Calculated properties

## Ca3Au2Zn2Sb4 (P-3m1, no. 164), +2.4% biaxial strain in the (0001) plane, other dimensions held
HSE06 results
calculated band gap: 0.00 eV